We ran r²SCAN+rVV10 on ZrS2 (space group P63mc) and found that its E_hull is 0.0 meV per atom, its cohesive energy is 5.84 eV per atom and its density is 3.72 g/cm³. When ZrS2 (P-3m1) is measured, the cohesive energy is 5.98 eV per atom (heats of formation). When ZrS2 (phase not stated) is measured, the density is 3.87 g/cm³ (hexagonal).
When AgHgPS4 (space group Pc, No. 7) is calculated with r2SCAN, the E_hull is 0.0 meV per atom, the cohesive energy is 2.92 eV per atom, the density is 4.97 g/cm³ and the heat of formation with spin-orbit effects included is -0.275 eV per atom.
We ran r²SCAN+U on usovite-type Ba2CaCuV2F14 and found that its E_hull is 0.0 meV per atom and its density is 4.52 g/cm³.
When LiAgTe (space group F-43m) is calculated with r2SCAN, the E_hull is 45 meV per atom, the cohesive energy is 2.84 eV per atom, the density is 5.84 g/cm³ and the heat of formation with spin-orbit effects included is -0.598 eV per atom.
When BaPbBr2F2 (space group P4mm, No. 99) is calculated with r2SCAN, the E_hull is 15 meV per atom, the cohesive energy is 4.18 eV per atom, the density is 6.29 g/cm³ and the heat of formation with spin-orbit effects included is -2.574 eV per atom.
We ran r²SCAN+rVV10 on BaAg2SiSe3S (space group Cm, No. 8) and found that its E_hull is 11 meV per atom, its cohesive energy is 4.02 eV per atom and its density is 5.41 g/cm³.
When C12H12ClNO3 (space group P-1, No. 2) is calculated with r²SCAN+rVV10, the E_hull is 240 meV per atom, the cohesive energy is 4.92 eV per atom and the density is 1.52 g/cm³.
We ran r²SCAN+rVV10 on SrHoAgTe3 (space group P21/m, No. 11) (remark: 4f levels left out) and found that its E_hull is 0.0 meV per atom, its density is 6.63 g/cm³ and its heat of formation with spin-orbit effects included is -1.406 eV per atom.
We ran r²SCAN+U on CrTi2O5 (space group P-1, No. 2) and found that its E_hull is 0.0 meV per atom and its density is 4.48 g/cm³.
When Cs2BaP4O12 (space group I-4, No. 82) is calculated with r2SCAN, the E_hull is 0.0 meV per atom, the cohesive energy is 5.28 eV per atom and the density is 3.48 g/cm³.
When NaCaScCl6 (space group P-31c) is calculated with r²SCAN+rVV10, the E_hull is 1 meV per atom, the cohesive energy is 4.25 eV per atom and the density is 2.31 g/cm³.
When VMoO5 (space group P1, No. 1) is calculated with r²SCAN+U+rVV10, the E_hull is 32 meV per atom and the density is 4.21 g/cm³.
We ran r2SCAN on Rb3In(IO3)6 (space group P-1, No. 2) and found that its E_hull is 0.0 meV per atom, its cohesive energy is 3.09 eV per atom, its density is 4.82 g/cm³ and its heat of formation with spin-orbit effects included is -0.817 eV per atom.
We ran r²SCAN+rVV10 on CsNa2Sb (space group Pmmn, No. 59) and found that its E_hull is 5 meV per atom, its cohesive energy is 2.02 eV per atom, its density is 3.28 g/cm³ and its heat of formation with spin-orbit effects included is -0.563 eV per atom.
We ran r²SCAN+rVV10 on Ga2Se2S (space group I41md) and found that its E_hull is 54 meV per atom, its cohesive energy is 3.59 eV per atom and its density is 4.06 g/cm³.
When KAl2VO6 (space group C2/c, No. 15) is calculated with r2SCAN, the E_hull is 60 meV per atom, the cohesive energy is 5.84 eV per atom and the density is 2.93 g/cm³.
When W4O4(PO4)5 (space group Cc, No. 9) is calculated with r²SCAN+U, the E_hull is 7 meV per atom and the density is 4.44 g/cm³.
When KBiCdCl6 (space group P-31c) is calculated with r²SCAN+rVV10, the E_hull is 20 meV per atom, the cohesive energy is 2.95 eV per atom, the density is 3.50 g/cm³ and the heat of formation with spin-orbit effects included is -1.495 eV per atom.
When Ba7Nb4MoO20 (space group P3m1, No. 156) is calculated with r2SCAN, the E_hull is 7 meV per atom, the cohesive energy is 6.31 eV per atom and the density is 5.84 g/cm³.
We ran r²SCAN+rVV10 on C13H16N4OS (space group P-1, No. 2) and found that its E_hull is 213 meV per atom, its cohesive energy is 4.73 eV per atom and its density is 1.42 g/cm³.
When Li2SeBr6 (space group P-31m, No. 162) is calculated with r²SCAN+rVV10, the E_hull is 5 meV per atom, the cohesive energy is 2.51 eV per atom and the density is 4.05 g/cm³.
When IrAsP (space group P21, No. 4) is calculated with r2SCAN, the E_hull is 37 meV per atom, the cohesive energy is 5.14 eV per atom, the density is 10.05 g/cm³ and the heat of formation with spin-orbit effects included is -0.671 eV per atom.
When NaLa2PaO6 (space group R3, No. 146) is calculated with r2SCAN, the E_hull is 93 meV per atom, the cohesive energy is 6.69 eV per atom, the density is 6.35 g/cm³ and the heat of formation with spin-orbit effects included is -3.471 eV per atom.
When C14H15NO2 (space group P-1, No. 2) is calculated with r²SCAN+rVV10, the E_hull is 195 meV per atom, the cohesive energy is 4.93 eV per atom and the density is 1.42 g/cm³.
When Re4Xe3O10F14 (space group P-1, No. 2) is calculated with r²SCAN+rVV10, the E_hull is 136 meV per atom, the cohesive energy is 4.01 eV per atom, the density is 5.20 g/cm³ and the heat of formation with spin-orbit effects included is -1.650 eV per atom.
We ran r²SCAN+U on SrMn2F6 (space group P-31m, No. 162) and found that its E_hull is 37 meV per atom and its density is 3.76 g/cm³.
When AgIrF5 (space group C2/c, No. 15) is calculated with r2SCAN, the E_hull is 22 meV per atom, the cohesive energy is 3.59 eV per atom, the density is 6.26 g/cm³ and the heat of formation with spin-orbit effects included is -1.554 eV per atom.
When Gd6CoCl10 (space group P-1, No. 2) is calculated with r²SCAN+rVV10, the E_hull is 0.0 meV per atom, the cohesive energy is 4.75 eV per atom and the density is 4.81 g/cm³.
When Cs3Sc3ZrS8 (space group R-3m) is calculated with r²SCAN+rVV10, the E_hull is 10 meV per atom, the cohesive energy is 5.05 eV per atom and the density is 3.65 g/cm³.
When As4O5Cl2 (space group P21/c, No. 14) is calculated with r²SCAN+rVV10, the E_hull is 23 meV per atom, the cohesive energy is 3.83 eV per atom and the density is 3.73 g/cm³.
When scheelite-type YVO4 is calculated with r2SCAN, the E_hull is 24 meV per atom, the cohesive energy is 6.63 eV per atom and the density is 4.78 g/cm³. In the lab, YVO4 (I41/amd) shows a density of 4.22 g/cm³ (298 K).
When C8H6F3NO (space group P-1, No. 2) is calculated with r²SCAN+rVV10, the E_hull is 241 meV per atom, the cohesive energy is 5.07 eV per atom and the density is 1.75 g/cm³.